DFT results

Calculations on WTeO6 (space group P6/mmm) with PET-OMat-S (machine-learned potential) yield a unit cell volume of 367.4 Å³, a number of formula units Z of 3 and a volume per atom of 15.31 Å³.
Calculations on the cobalt palladium telluride CoPd$_2$Te$_2$ (space group R$\bar{3}$m) with r2SCAN meta-GGA yield a unit cell volume (hexagonal axes) of 330.0 Å³, a number of atoms in the cell of 15 and a volume per atom of 22.00 Å³.
Calculations on the zinc thallium tin antimonide ZnTl$_2$SnSb$_4$ (space group I$\bar{4}$2m) with r2SCAN meta-GGA yield a unit cell volume of 550.2 Å³, a number of atoms in the cell of 16 and a volume per atom of 34.39 Å³.
Calculations on the Th-Ga compound ThGa (space group Pnma) with r2SCAN meta-GGA yield a volume of the unit cell (Z = 8) of 411.5 Å³.
With B3LYP, we obtain for AuRh15(BO3)16 (space group P-1) a unit cell volume (80 atoms) of 744.8 Å³ and a volume per atom of 9.310 Å³.
With EAM (force field), we obtain for the Ni-Cu compound NiCu$_6$ (space group C2/m) a volume of the conventional unit cell of 163.8 Å³ and a number of formula units Z of 2.
With r²SCAN+D3(BJ), we obtain for AcScSeO$_6$ (space group P312) a cell volume V of 123.4 Å³ and a number of formula units Z of 1.
With MACE-MPA-0 (machine-learned potential), we obtain for MgPt2Si2 (space group C2/m) a unit-cell volume (10 atoms) of 167.1 Å³.
Calculations on YGe$_2$TaO$_8$ (space group I$\bar{4}$) with DFT-LDA yield a unit-cell volume (Z = 2) of 246.1 Å³.
Calculations on Ba$_6$Au$_3$As$_2$P (space group Immm) with PET-OMat-S+D3(BJ) (machine-learned potential) yield a unit-cell volume of 739.0 Å³ and a number of atoms in the cell of 24.
With HSE06 hybrid DFT, we obtain for Mg$_2$AsN$_3$ (space group Cmc2$_1$) a conventional cell volume of 285.8 Å³, a number of atoms in the cell of 24 and a volume per atom of 11.91 Å³.
With HSE06 hybrid DFT, we obtain for Cd$_5$SSe$_2$Te$_2$ (space group R3m) a unit cell volume (hexagonal axes) of 731.2 Å³ and a number of formula units Z of 3.
With DFT (PBEsol), we obtain for the gallium bismuth selenide GaBiSe$_4$ (space group Cmmm) a unit-cell volume of 321.3 Å³ and a number of atoms in the cell of 12.
With r2SCAN meta-GGA, we obtain for TaNbWMo (space group P4mm) a conventional cell volume of 66.89 Å³, a number of atoms in the cell of 4 and a volume per atom of 16.72 Å³.
With DFT (PBEsol), we obtain for tantalum nitride (space group P$\bar{6}$2m) a conventional cell volume (6 atoms) of 67.44 Å³.
With DFT (PBE), we obtain for the Co-Cu-Al compound CoCuAl$_3$ (space group P3m1) a volume of the unit cell (5 atoms) of 71.55 Å³ and a volume per atom of 14.31 Å³.